Calculated properties

Compound & Symmetry & System & Functional & Remark & Sommerfeld parameter γ [mJ/(mol K²)] \\
\hline
MoZrSnSe6 & P3m1 & - & PBEsol+DMFT & - & 5.580 \\
RuCuAl2 & Fm-3m & - & PBEsol+DMFT & - & 3.968 \\
Pt3PdNb2Ti6 & I4mm & - & PBEsol+DMFT & - & 40.84 \\
HfFeBC & P4/nmm & - & PBEsol+DMFT & not the ground state & 12.296 \\
W2NiAl3 & R-3m & - & PBEsol+DMFT & - & 6.432 \\
L12 Fe3Ge & - & -3% [111] uniaxial strain & PBEsol+DMFT & - & 127.88 \\
CoRh2W & Ama2 & - & PBEsol+DMFT & - & 13.256 \\
Mo3WN4 & Pmm2 & - & PBEsol+DMFT & - & 11.768 \\